DFT results

## Co2CuSi2 in P4/mbm
r2SCAN results
volume: 11.0 Å³ per atom

## Na2CeGeSe4 in P2/m
r2SCAN + spin-orbit coupling results
valence spin splitting: 0.00 meV
valence spin splitting coefficient α: 0.00 eV Å
conduction spin splitting: 0.00 meV
conduction spin splitting coefficient α: 0.00 eV Å

## GeSi4 in I-4m2
evGW@r2SCAN results
theoretical smallest direct gap: 1.146 eV

## C15H15NO2 in P-1
HSE06 results
theoretical least direct gap: 2.39 eV
theoretical band gap with spin-orbit coupling: 2.35 eV

## Zn2Si2As3P in C2, holes
r2SCAN + spin-orbit coupling results
highest power factor over relaxation time (300 K): 11 ×10¹⁰ W/(m K² s)
highest power factor over relaxation time (600 K): 39 ×10¹⁰ W/(m K² s)
highest power factor over relaxation time (900 K): 72 ×10¹⁰ W/(m K² s)

## Cs3PaU2As6 in C2/m
r2SCAN+rVV10 results
sizes of spin moments (with spin-orbit coupling, U): 1.48 μB

## TlCu2O4 in C2/c
r2SCAN results
electron mass (at 3° from [10−1]): 0.68 m_e
electron mass (along b): 0.71 m_e
electron mass (at 22° from the normal to the ab plane): 3.9 m_e

## SmRhGe in Pnma
r2SCAN results
colour CIELAB (L*): 74
colour CIELAB (a*): -2
colour CIELAB (b*): 2
colour CIELAB (C*): 3